First-principles data

DFT (r2SCAN) predicts that BaPuO3 (Pnma) has an energy released on CO2 uptake of 2.41 eV per molecule and a first-step CO2 uptake by mass of 10.2 %.